Calculated properties

* Fe3Pd2Pt2 (C2/m): r2SCAN with spin–orbit coupling magnetic hardness parameter 1.37, bound on the energy product 323 kJ/m³, spin magnetisation 1.27 T